Q: What does PBE+U give for Cd3FeC4O12 in P-1 (remark: another spin order may be lower)?
A: The magnetic moment per formula unit is 4.0 μB.

Q: What does DFT (PBEsol) give for orthorhombic MnCo2Ni in Pmm2 (remark: another spin order may be lower)?
A: The magnetic moment per formula unit is 5.51 μB.

Q: What does r2SCAN+U give for orthorhombic CoO2 in Pna21?
A: The magnetic moment per formula unit is 0.00 μB.

Task: estimate the DFT-LDA result for orthorhombic Mg2ZnNiO4 in Cmmm (remark: not the ground state).
Answer: magnetic moment per formula unit 2.0 μB